Computed values

Calculations on orthorhombic AlB<sub>2</sub>N<sub>3</sub> [No. 36] with r²SCAN+D3(BJ) yield a cell volume V (Z = 4) of 171.3 Å³.
With r2SCAN, we obtain for cubic BaHfO<sub>6</sub>SrTi [No. 216] a cell volume V (40 atoms) of 530.8 Å³ and a volume per atom of 13.27 Å³.
Calculations on trigonal Cl<sub>6</sub>HgPuRb [No. 163] with r²SCAN+U yield a cell volume V of 618.3 Å³ and a number of atoms in the cell of 18.
With PBE, we obtain for cubic PbSn<sub>3</sub>Te<sub>4</sub> [No. 221] a cell volume V (8 atoms) of 268.4 Å³.
With r2SCAN, we obtain for rhombohedral Al<sub>2</sub>C<sub>3</sub>Hf<sub>5</sub> [No. 166] a cell volume V (hexagonal axes) of 473.1 Å³ and a number of formula units Z of 3.
With r2SCAN, we obtain for trigonal dititanium carbide [No. 166] a cell volume V (hexagonal axes) of 118.7 Å³, a number of formula units Z of 3 and a volume per atom of 13.19 Å³.
Calculations on monoclinic AgAuS<sub>3</sub>Te [No. 14] with r²SCANh yield a cell volume V (Z = 4) of 630.7 Å³.
With r2SCAN, we obtain for orthorhombic La<sub>3</sub>PtRu [No. 62] a cell volume V (20 atoms) of 538.2 Å³.
Calculations on orthorhombic KNa<sub>7</sub>O<sub>4</sub> [No. 44] with r2SCAN yield a cell volume V (24 atoms) of 415.3 Å³.
With r²SCANh, we obtain for HgZr2O4F2 [C2/m] a cell volume V (18 atoms) of 226.4 Å³ and a volume per atom of 12.58 Å³.
Calculations on K3TlBr4 [Pm-3m] with PET-OMAD-S (machine-learned potential) yield a cell volume V of 280.5 Å³, a number of atoms in the cell of 8 and a volume per atom of 35.07 Å³.
With r2SCAN, we obtain for orthorhombic AuNb<sub>3</sub>Ta [No. 65] a cell volume V (Z = 4) of 356.0 Å³ and a volume per atom of 17.80 Å³.